Q: What does HSE give for Cu2ZnGeTe3S (#8) (temperature: 300)?
A: The lattice thermal conductivity along the most conductive direction at 300 K from the Boltzmann transport equation with HSE06 is 5.95 W/(m K), the average lattice thermal conductivity without isotope scattering at 300 K from the Boltzmann transport equation using HSE06 is 5.58 W/(m K), the fraction of the scattering of heat-carrying phonons arising from four-phonon (4ph) processes in an HSE06 Boltzmann transport calculation at 300 K is 12.1 %, the phonon mean-free-path at a normalised accumulated thermal conductivity of 0.5 at 300 K (Peierls–Boltzmann equation, HSE06) is 92.9 nm, the phonon thermal conductivity along a at 300 K from the BTE with HSE06 force constants is 5.71 W/(m K) and the HSE06 phonon thermal conductivity in the b direction at 300 K from Boltzmann transport theory is 5.95 W/(m K).